Calculated properties

Au7Ru [Fm-3m, #225] by DFT (r2SCAN) => N(E) within ~0.2 eV of E_F 0.867 states/eV per atom